First-principles data

PBE run on GdCu (space group Pm-3m, No. 221) finished: unit cell volume (2 atoms) = 43.33 Å³
r2SCAN+D3(BJ) run on TaNbSe (space group I4mm, No. 107) finished: unit cell volume = 447.3 Å³, number of atoms in the cell = 24, volume per atom = 18.64 Å³
r²SCAN run on Ag2Pb2S3 (space group C2/m, No. 12) finished: unit cell volume (14 atoms) = 348.9 Å³
HSE06 run on La3YLu2Sb3Bi3 (space group Cm, No. 8) finished: unit cell volume = 780.9 Å³, number of formula units Z = 2
PBE+D3(BJ) run on TiPtTe4 (space group P2/m, No. 10) finished: unit cell volume = 152.7 Å³, number of formula units Z = 1
PBEsol run on Co4CuAgAl2 (space group Cmmm) (remark: doubtful: it relaxed to a cell whose proportions differ from the given one's by over 8%) finished: unit cell volume (16 atoms) = 191.6 Å³
r²SCAN run on La8Ir5Pd (space group I-4, No. 82) finished: unit cell volume (Z = 2) = 735.3 Å³
PBE+D3 run on ZnCd3P8 (space group C222) finished: unit cell volume = 514.1 Å³, number of formula units Z = 2
r²SCAN run on Nd2AuP3 (space group Pnma, No. 62) finished: unit cell volume = 527.8 Å³, number of formula units Z = 4
PBE+D3 run on Li2PbSiO4 (space group Pmmm, No. 47) finished: unit cell volume (8 atoms) = 86.11 Å³
PBE run on WGe (space group P213, No. 198) finished: unit cell volume (Z = 4) = 125.3 Å³
r²SCAN run on CaCu4Al8 (space group I4/mmm) finished: unit cell volume (26 atoms) = 392.6 Å³, volume per atom = 15.10 Å³
MACE-MPA-0 (machine-learned potential) run on ordered SrZr0.5Ti0.5O3 (space group I4/m, No. 87) finished: unit cell volume (20 atoms) = 266.3 Å³
PBEsol run on K2Na2SSe (space group P4mm) finished: unit cell volume = 161.1 Å³, number of formula units Z = 1
PBEsol run on CaFePtSi2 (space group I-4m2) finished: unit cell volume (Z = 2) = 158.1 Å³
r2SCAN+rVV10 run on Li5Hg2Bi5 (space group P4mm, No. 99) finished: unit cell volume (12 atoms) = 275.4 Å³